Simulation summary

Within r²SCAN, CuLi₃Cl₆ [Cmc2₁, No. 36] is found to have an average partial charge on lithium by Bader partitioning of 0.91 e, an average partial charge on copper by Bader partitioning of 1.03 e and an average partial charge on chlorine by Bader partitioning of -0.63 e.